Computed values

Calculations on Ni2InGa5 in Immm with DFT (r2SCAN) yield an absorption cross section per unit volume of a small sphere in water from 400 to 700 nm of 12 μm²/μm³ and an absorption cross section per unit volume of a small sphere in water from 700 to 1350 nm of 3.1 μm²/μm³.
Calculations on Cd2Eu5FSb5 in No. 63 with r²SCAN+rVV10 yield an absorption cross section per unit volume of a small sphere in water from 400 to 700 nm of 7.2 μm²/μm³ and an absorption cross section per unit volume of a small sphere in water from 700 to 1350 nm of 4.5 μm²/μm³.